Task: estimate the r²SCAN result for LaAu2GaAl (space group P4/nmm).
Answer: imaginary part of the interband dielectric function at 0.5 eV 57, imaginary part of the interband dielectric function at 0.75 eV 31, imaginary part of the interband dielectric function at 1 eV 25, imaginary part of the interband dielectric function at 1.25 eV 21, imaginary part of the interband dielectric function at 1.5 eV 17 and imaginary part of the interband dielectric function at 2 eV 14

Task: estimate the r²SCAN result for Ca6ZnAl2 (space group No. 71).
Answer: shortest Al–Al bond length 2.59 angstrom, first-neighbor distance r(Ca–Al) 3.16 angstrom and first-neighbor distance r(Ca–Zn) 3.30 angstrom